Computed values

[hybrid DFT (HSE06)] C4H8CuN4O8 (space group C2/c, no. 15), (11-1) surface, O (out of HO3) termination above N, H, O, HO2 (out of HO3) and H, from the bulk band edges: surface EA = 4.12 eV
[r2SCAN+rVV10] cubic HfN(100) deposited on cubic Si(111): minimum interfacial distance = 2.72 Å
[DFT (r2SCAN)] ZnAlON (space group Pca21, no. 29), at a temperature of 600 K: grain-interior phonon thermal conductivity parallel to a at 100 nm grain size = 5.9 W/m-K, lattice thermal conductivity along the b axis within a single 100 nm grain = 5.2 W/m-K, lattice thermal conductivity along the c axis within a single 100 nm grain = 7.5 W/m-K
[DFT (r2SCAN)] Sc-Hf-Ga compound Sc5HfGa3 (space group P63/mcm, no. 193): Vzz at the Hf nucleus = -12.3 ×10²¹ V/m², asymmetry parameter of the electric field gradient at Hf = 0.00, absolute value of eQV_zz/h at the hafnium nucleus = 1004 MHz, highest NQR transition frequency for Hf = 215 MHz, Vzz at the Ga nucleus = 2.38 ×10²¹ V/m², asymmetry parameter of the electric field gradient at Ga = 0.23
[DFT (r2SCAN)] A15 triniobium tin (space group Pm-3n, no. 223), neutral Va_Sn center, at the Sn-rich extreme (remark: ends as Nb on Sn's site beside a vacancy of Nb): formation energy of the unrelaxed defect = 4.61 eV
[DFT (r2SCAN)] Ag5Cl2F3 (space group C2/m, no. 12): mean Bader effective charge QB of Ag = 0.69 e, mean Bader effective charge QB of Cl = -0.58 e, mean Bader effective charge QB of F = -0.75 e
[AM05] antifluorite Be2B (space group Fm-3m): C33 = 266 GPa, C44 = 135 GPa, C66 = 135 GPa
[r2SCAN (on a learned potential's structures, which DFT didn't relax again where its forces were small, with any size correction from that potential's own relaxations)] BaMgO2 (barium magnesium oxide) (space group P3121, no. 152): diffusion barrier of oxygen vacancies along the easiest route = 1.06 eV
[r2SCAN+rVV10 with HSE06 band edges] P2/c InNbO4(010) on P63mc GaN(10-10): hole barrier from InNbO4 into GaN = -2.04 eV, electron barrier from GaN into InNbO4 = -0.373 eV
[r2SCAN+SOC] Rb2PtO2 (rubidium platinum oxide) (space group I4/mmm, no. 139) (remark: may be wrong, to judge by measurements): magnetocrystalline anisotropy energy per unit volume = -54.2 MJ/m³, magnetic anisotropy energy (MAE) = -41 meV per magnetic atom
[r2SCAN with the coupling to phonons] Ca-Cu compound Ca5Cu2 (space group C2/c, no. 15): Sommerfeld coefficient γ (r2SCAN, SOC-corrected where applicable) = 16.75 mJ/(mol K²)
[r2SCAN+U] MgV4O5 (space group C2/m) (remark: not an altermagnet): current spin polarization along the optimal direction = 0.00 %, largest altermagnetic splitting between spin-up and spin-down bands = 0.00 eV, mean altermagnetic band splitting = 0.000 eV
[DFT (r2SCAN)] HfVAu4 (space group P4/mmm): DOS at EF with SOC = 0.35 per eV per atom
[DFT (r2SCAN)] CuGeAsTe (space group I212121, no. 24), (112) surface (remark: on the AsTe side of (112), C next to As, H to As and Cu): DFT-r2SCAN reaction barrier for CH4 dissociation starting from the free molecule and clean surface = 1.477 eV, dissociation barrier of adsorbed CH4 (r2SCAN) = 1.53 eV, CH4 dissociation TS energy (r2SCAN) = 1.48 eV, final-state energy for CH4 dissociation onto adjacent sites (r2SCAN) = -0.11 eV
[PET-OMAD-S+D3(BJ) (machine-learned potential)] Sc2YAlN4 (scandium yttrium aluminum nitride) (space group Cm, no. 8) (remark: without LO-TO splitting): highest phonon wavenumber at q = 0 (without LO–TO splitting) = 668 cm⁻¹
[HSE06+SOC] SnGeS2 (space group Pmc21, no. 26): Seebeck coefficient along a at zero doping and T = 600 K = 379 μV K⁻¹, Seebeck coefficient along a at zero doping and T = 900 K = 202 μV K⁻¹, thermopower S (undoped, b direction, 600 K) = -330 μV K⁻¹, thermopower S (undoped, b direction, 900 K) = -386 μV K⁻¹, Seebeck coefficient Sc of the undoped material at 600 K = -575 μV K⁻¹, Seebeck coefficient Sc of the undoped material at 900 K = -378 μV K⁻¹